The (101) surface of Cu4P3Se4 (P-1) (ending in CuSe over P, from the bulk band edges) was studied in r²SCAN, where its surface ionisation energy equals 5.25 eV.

Within r²SCAN, NbAu2 (P6/mmm, No. 191) (calculated at 300 K) (remark: These force constants put the top of the spectrum at 198 cm⁻¹, where frozen waves give 189, so the fit is doubtful) is found to have a 50% thermal conductivity accumulation frequency of 85 cm^-1 and a 90% thermal conductivity accumulation frequency of 151 cm^-1.

Ca2Au5Ga3 (P-4m2, No. 115) was studied in r²SCAN, where its formation energy from the elements equals -0.53 eV atom⁻¹.

Ta4Nb3Mo4 (C2/m, No. 12) was studied in r²SCAN, where its imaginary part of the dielectric constant due to interband transitions at 0.5 eV equals 86, its imaginary part of the dielectric constant due to interband transitions at 0.75 eV equals 53, its imaginary part of the dielectric constant due to interband transitions at 1 eV equals 37, its imaginary part of the dielectric constant due to interband transitions at 1.25 eV equals 27, its imaginary part of the dielectric constant due to interband transitions at 1.5 eV equals 27 and its imaginary part of the dielectric constant due to interband transitions at 2 eV equals 24.